monoclinic Ti<sub>3</sub>MoCo<sub>2</sub>Si<sub>2</sub>Ge (No. 6); PBEsol+DMFT; electronic specific-heat coefficient γ 18.252 mJ/(mol K²)
cubic PtHg<sub>4</sub> (No. 229); r²SCAN; convex hull distance ΔE<sub>hull</sub> 0.0 meV per atom; crystal binding energy relative to isolated atoms 1.66 eV atom⁻¹; DOS(E<sub>F</sub>) 0.21 per eV per atom; unrenormalised electronic heat capacity coefficient 2.45 mJ/(mol K²); calculated density 13.35 g/cc; spin-orbit-corrected formation energy per atom -0.174 eV atom⁻¹; vs experimental value: formation enthalpy -9.1 kcal/mol
tetragonal palladium monosilicide (PdSi) (No. 129); r²SCAN; convex hull distance ΔE<sub>hull</sub> 60 meV per atom; crystal binding energy relative to isolated atoms 4.84 eV atom⁻¹; DOS(E<sub>F</sub>) 0.23 per eV per atom; unrenormalised electronic heat capacity coefficient 1.08 mJ/(mol K²); calculated density 7.86 g/cc; vs experimental value: PdSi (MnP type, Pnma): density 7.76 g/cm³
tetragonal Ru<sub>4</sub>FeIr<sub>4</sub> (No. 139), (101) slab, 6.8 Å film; PBEsol+DMFT; electronic specific-heat coefficient γ 62.406 mJ/(mol K²)
CdTe (Cmc21); r²SCAN; orientation-averaged linear thermal expansion coefficient α<sub>L</sub>(300 K) 4.946 10⁻⁶/K; Grüneisen coefficient at a temperature of 300 K 0.524; constant-pressure heat capacity at 300 K 48.86 J/(mol K); entropy at 298.15 K 95.86 J/(mol K); vs experimental value: CdTe (F-43m): Grüneisen parameter -0.85 (limit T to 0 K, from thermal data), heat capacity 49.89 J/(mol K) (298.15 K), standard entropy 100 J/(mol K) (single crystal, 298 K); CdTe (zincblende, F-43m): linear thermal expansion coefficient 4.9 10⁻⁶/K (average)
orthorhombic NaBa<sub>3</sub>Nd<sub>3</sub>Si<sub>6</sub>O<sub>20</sub> (No. 40); r2SCAN, quasi-harmonic to first order, at constant pressure, with the electrons' part, if any; constant-pressure heat capacity C<sub>p</sub> at 300 K computed with the r2SCAN functional 591 J/(mol K)
Cu<sub>5</sub>Zn<sub>8</sub>:Pt (2 Pt_Cu per 10 Cu sites); r²SCAN; ΔV/V on formation from the elements -2.49 %; heat of formation -0.206 eV/atom; energy above competing phases 0.0049 eV/atom
Co(IO3)2 (P21); r²SCAN; C<sub>V</sub> at 50 K 39.6 J/(mol K); C<sub>V</sub> at 100 K 89.1 J/(mol K); C<sub>V</sub> at 200 K 145.8 J/(mol K); C<sub>V</sub> at 298 K 175.5 J/(mol K); C<sub>V</sub> at 600 K 208.8 J/(mol K); C<sub>V</sub> at 1000 K 218.7 J/(mol K)
orthorhombic SrAuGe<sub>2</sub> (No. 63); r²SCAN; convex hull distance ΔE<sub>hull</sub> 34 meV per atom; crystal binding energy relative to isolated atoms 3.79 eV atom⁻¹; DOS(E<sub>F</sub>) 0.35 per eV per atom; unrenormalised electronic heat capacity coefficient 3.32 mJ/(mol K²); calculated density 7.77 g/cc; spin-orbit-corrected formation energy per atom -0.558 eV atom⁻¹
orthorhombic Ti<sub>3</sub>V<sub>3</sub>Pt<sub>2</sub> (No. 25); r²SCAN; convex hull distance ΔE<sub>hull</sub> 6 meV per atom; crystal binding energy relative to isolated atoms 5.53 eV atom⁻¹; DOS(E<sub>F</sub>) 0.54 per eV per atom; unrenormalised electronic heat capacity coefficient 10.24 mJ/(mol K²); calculated density 9.67 g/cc; spin-orbit-corrected formation energy per atom -0.613 eV atom⁻¹
LaCe2YS4 (P2/m); r²SCAN; convex hull distance ΔE<sub>hull</sub> 12 meV per atom; crystal binding energy relative to isolated atoms 5.82 eV atom⁻¹; DOS(E<sub>F</sub>) 0.70 per eV per atom; unrenormalised electronic heat capacity coefficient 13.12 mJ/(mol K²); calculated density 5.54 g/cc
orthorhombic SnBi<sub>3</sub>Sb<sub>4</sub> (No. 38); r2SCAN+rVV10; crystal binding energy relative to isolated atoms 2.78 eV atom⁻¹; DOS(E<sub>F</sub>) 0.42 per eV per atom; unrenormalised electronic heat capacity coefficient 7.84 mJ/(mol K²); calculated density 8.00 g/cc; spin-orbit-corrected formation energy per atom 0.036 eV atom⁻¹